First-principles data

r²SCAN predicts that monoclinic Cr<sub>2</sub>TiSe<sub>4</sub> [C2/m, No. 12] has an energy above the ground-state hull of 0.0 meV/atom, a cohesive energy per atom of 4.12 eV per atom, an electronic DOS g(E<sub>F</sub>) of 0.11 per eV per atom, a γ<sub>bare</sub> of 1.82 mJ/(mol K²) and a crystallographic density D<sub>x</sub> of 5.46 g/cm³.